compound, symmetry, method, result
Pu6VO12, R-3, r2SCAN, ΔE_hull 46 meV/atom; cohesive energy of the solid 6.46 eV per atom; density of states at the Fermi energy 0.85 per eV per atom; band-structure Sommerfeld coefficient γ_band 38.2 mJ/(mol K²); density ρ 10.53 g/cc; formation enthalpy with spin-orbit coupling -3.403 eV per atom
La2Sc2Bi2P, I4/mmm, r2SCAN+rVV10, ΔE_hull 98 meV/atom; cohesive energy of the solid 4.81 eV per atom; density of states at the Fermi energy 0.79 per eV per atom; band-structure Sommerfeld coefficient γ_band 13.09 mJ/(mol K²); density ρ 6.81 g/cc; formation enthalpy with spin-orbit coupling -1.145 eV per atom
MnCo2GaC, P4/mmm, r2SCAN, ΔE_hull 160 meV/atom; cohesive energy of the solid 4.65 eV per atom; density of states at the Fermi energy 0.41 per eV per atom; band-structure Sommerfeld coefficient γ_band 4.85 mJ/(mol K²); density ρ 7.63 g/cc
Cs4RbAu2H, C2/m, r2SCAN, ΔE_hull 49 meV/atom; cohesive energy of the solid 1.79 eV per atom; density of states at the Fermi energy 0.56 per eV per atom; band-structure Sommerfeld coefficient γ_band 10.56 mJ/(mol K²); density ρ 4.17 g/cc; formation enthalpy with spin-orbit coupling -0.183 eV per atom
MgCoRuSn, F-43m, r2SCAN, ΔE_hull 94 meV/atom; cohesive energy of the solid 4.07 eV per atom; density of states at the Fermi energy 0.29 per eV per atom; band-structure Sommerfeld coefficient γ_band 2.72 mJ/(mol K²); density ρ 8.36 g/cc; formation enthalpy with spin-orbit coupling -0.066 eV per atom
TiNi4Zn, F-43m, r2SCAN, ΔE_hull 101 meV/atom; cohesive energy of the solid 4.42 eV per atom; density of states at the Fermi energy 0.67 per eV per atom; band-structure Sommerfeld coefficient γ_band 9.42 mJ/(mol K²); density ρ 8.13 g/cc
Ag6Al, R-3, r2SCAN, ΔE_hull 24 meV/atom; cohesive energy of the solid 2.99 eV per atom; density of states at the Fermi energy 0.27 per eV per atom; band-structure Sommerfeld coefficient γ_band 4.48 mJ/(mol K²); density ρ 9.44 g/cc
Y2Ti2Ge2N, I4/mmm, r2SCAN, ΔE_hull 4 meV/atom; cohesive energy of the solid 5.54 eV per atom; density of states at the Fermi energy 0.54 per eV per atom; band-structure Sommerfeld coefficient γ_band 8.96 mJ/(mol K²); density ρ 5.62 g/cc
Sc5Mg5Ag2, C2/m, r2SCAN, ΔE_hull 80 meV/atom; cohesive energy of the solid 2.91 eV per atom; density of states at the Fermi energy 0.88 per eV per atom; band-structure Sommerfeld coefficient γ_band 25.1 mJ/(mol K²); density ρ 3.46 g/cc
Hf3WFe8, R3m, r2SCAN, ΔE_hull 72 meV/atom; cohesive energy of the solid 5.49 eV per atom; density of states at the Fermi energy 0.57 per eV per atom; band-structure Sommerfeld coefficient γ_band 16.1 mJ/(mol K²); density ρ 11.49 g/cc; formation enthalpy with spin-orbit coupling -0.124 eV per atom
Zr2TiZn3, P4/mmm, r2SCAN, ΔE_hull 17 meV/atom; cohesive energy of the solid 3.70 eV per atom; density of states at the Fermi energy 0.20 per eV per atom; band-structure Sommerfeld coefficient γ_band 2.88 mJ/(mol K²); density ρ 6.83 g/cc
Ca5La, Amm2, r2SCAN, ΔE_hull 22 meV/atom; cohesive energy of the solid 2.37 eV per atom; density of states at the Fermi energy 0.77 per eV per atom; band-structure Sommerfeld coefficient γ_band 10.92 mJ/(mol K²); density ρ 2.22 g/cc
AgGaAl14, Amm2, r2SCAN, ΔE_hull 43 meV/atom; cohesive energy of the solid 3.46 eV per atom; density of states at the Fermi energy 0.38 per eV per atom; band-structure Sommerfeld coefficient γ_band 14.2 mJ/(mol K²); density ρ 3.58 g/cc
BaPt4CuSn2, R-3m, r2SCAN, ΔE_hull 95 meV/atom; cohesive energy of the solid 4.96 eV per atom; density of states at the Fermi energy 0.40 per eV per atom; band-structure Sommerfeld coefficient γ_band 7.52 mJ/(mol K²); density ρ 12.26 g/cc; formation enthalpy with spin-orbit coupling -0.520 eV per atom
La2TaIr3, R-3m, r2SCAN, ΔE_hull 0.0 meV/atom; cohesive energy of the solid 6.96 eV per atom; density of states at the Fermi energy 0.55 per eV per atom; band-structure Sommerfeld coefficient γ_band 7.80 mJ/(mol K²); density ρ 14.23 g/cc; formation enthalpy with spin-orbit coupling -0.753 eV per atom
Sc8C3ON3, R-3m, r2SCAN, ΔE_hull 105 meV/atom; cohesive energy of the solid 6.37 eV per atom; density of states at the Fermi energy 0.45 per eV per atom; band-structure Sommerfeld coefficient γ_band 15.9 mJ/(mol K²); density ρ 3.95 g/cc